compound	symmetry	theory	remark	result
Ag<sub>2</sub>NdO<sub>4</sub>	I4<sub>1</sub>/a	GGA-PBE	4f moments left out	total magnetization 0.69 μB per formula unit
orthorhombic Ni<sub>3</sub>(AsO<sub>4</sub>)<sub>2</sub>	-	r2SCAN+U	the magnetic order is undecided	magnetic moment 0.00 μB/formula unit
YCoSn	Pnma	r²SCAN	-	magnetic moment 0.00 μB per formula unit
LiFeP<sub>3</sub>O<sub>9</sub>	P2<sub>1</sub>2<sub>1</sub>2<sub>1</sub>	r2SCAN+U	-	magnetic moment 4.00 μB/formula unit
Co<sub>2</sub>MnIn	Fm-3m	WC	other calculations of this phase find no net moment	magnetic moment per formula unit 4.48 μB
Lu3ScO6	R-3	r²SCAN	-	net magnetisation per formula unit 0.00 μ_B
EuSrO<sub>2</sub>	P4/mmm	PBE+U	another spin order may be lower	total magnetic moment 7.0 μB/formula unit
Hf<sub>4</sub>Zr<sub>2</sub>Sn<sub>3</sub>N<sub>4</sub>	P3m1	r²SCAN	-	net moment 0.00 μB/formula unit
CdTl	P4/nmm	r2SCAN+rVV10	-	total spin moment 0.00 μB per formula unit
MnPd<sub>2</sub>Ni	Pmm2	GGA-PBE	another spin order may be lower	net magnetisation per formula unit 4.59 μ_B
ZrTe<sub>2</sub>	P-3m1	vdW-DF3-opt2	-	magnetic moment 0.00 μB per formula unit
alpha-Bi<sub>2</sub>O<sub>2</sub>(SeO<sub>3</sub>)	Aem2	r2SCAN+rVV10	-	total spin moment 0.00 μB per formula unit